Calculated properties

At the r2SCAN+D4 level, trigonal antimony triiodide shows a volume of the conventional unit cell (hexagonal axes, Z = 6) of 1014 Å³.

According to r2SCAN meta-GGA, Pt1 Sb3 Zr5 in P63/mcm has a volume of the conventional unit cell (Z = 2) of 383.4 Å³.

At the PET-OMAD-S (machine-learned potential) level, B19 TiPd in Pmma shows a volume of the conventional unit cell (4 atoms) of 60.15 Å³.

According to r2SCAN+D3(BJ)-ATM, TiZnGa in P63/mmc has a volume of the conventional unit cell (Z = 2) of 89.30 Å³ and a volume per atom of 14.88 Å³.